Calculated properties

According to DFT-LDA, Al3Pt2 (space group P-3m1, No. 164) has a density of electronic states g(E) within roughly 0.2 eV on either side of the Fermi level of 0.170 states/eV per atom.

According to optB88-vdW, Ta2ZrWC3 (space group R3m) has a density of electronic states g(E) within roughly 0.2 eV on either side of the Fermi level of 0.428 states/eV per atom.

According to HSE06 hybrid DFT, the (0001) Al3Mo2V2 surface (space group R-3m, No. 166) (thickness t = 12.3 Å) has a density of electronic states g(E) within roughly 0.2 eV on either side of the Fermi level of 0.506 states/eV per atom.

At the DFT (PBEsol) level, Fe3Mo5 (space group Cmmm, No. 65) shows a density of electronic states g(E) within roughly 0.2 eV on either side of the Fermi level of 0.891 states/eV per atom, a spin polarization ratio near the Fermi energy of 33.01 % and a largest on-site spin moment of 1.889 μB.

At the rMS-RPBEl level, eta-AuSn4 (space group Ccce, No. 68) (+1.6% strain along the [001] axis, no transverse cell relaxation) shows a density of electronic states g(E) within roughly 0.2 eV on either side of the Fermi level of 0.440 states/eV per atom.

According to DFT-LDA, AlAs2Ga2N (space group P3m1, No. 156) (cell parameters taken from In2AlNAs2) has a density of electronic states g(E) within roughly 0.2 eV on either side of the Fermi level of 0.123 states/eV per atom.

According to r2SCAN meta-GGA, Al5As2N2P (space group Imm2, No. 44) has a density of electronic states g(E) within roughly 0.2 eV on either side of the Fermi level of 0.021 states/eV per atom.

At the SCAN+rVV10 level, CdPbSe4Sn2 (space group I4/mmm, No. 139) shows a density of electronic states g(E) within roughly 0.2 eV on either side of the Fermi level of 0.052 states/eV per atom.